DFT results

BaMoCoP2 in #119 was studied in r²SCAN, where its energy above hull equals 39 meV/atom, its cohesive energy equals 4.64 eV/atom, its states at Fermi level equals 0.64 per eV per atom, its unenhanced Sommerfeld coefficient equals 7.60 mJ/(mol K²) and its density equals 5.92 g/cm³.

Within r²SCAN, YPd6Ge in #123 is found to have an energy above hull of 60 meV/atom, a cohesive energy of 4.68 eV/atom, a states at Fermi level of 0.29 per eV per atom, an unenhanced Sommerfeld coefficient of 5.52 mJ/(mol K²) and a density of 10.38 g/cm³.